DFT results

Ti₄ZnN₂ (Cmcm) by DFT-r2SCAN -> CIE L* 77, CIELAB red-green coordinate a* 0.00, CIELAB yellow-blue coordinate b* 5, CIELAB chroma 5
Sc2PdIn (P4/mmm) by DFT-r2SCAN -> CIE L* 70, CIELAB red-green coordinate a* 1, CIELAB yellow-blue coordinate b* 6, CIELAB chroma 6
CaFe₅As₃ (P2₁/m) by DFT-r2SCAN -> CIE L* 74, CIELAB red-green coordinate a* 0.00, CIELAB yellow-blue coordinate b* 3, CIELAB chroma 3
Y₂CoIrSi₄ (Amm2) by DFT-r2SCAN -> CIE L* 73, CIELAB red-green coordinate a* 3, CIELAB yellow-blue coordinate b* 4, CIELAB chroma 5